{"formula": "Nb₄CuAgAl₆", "sg": "C2/m", "xc": "MACE-MPA-0 (machine-learned potential)", "unit cell volume [Å³]": 384.7, "number of formula units Z": 2, "volume per atom [Å³]": 16.03}
{"formula": "MgGaAlSeSTe₂", "sg": "P1", "xc": "MACE-MPA-0 (machine-learned potential)", "unit cell volume (7 atoms) [Å³]": 202.8}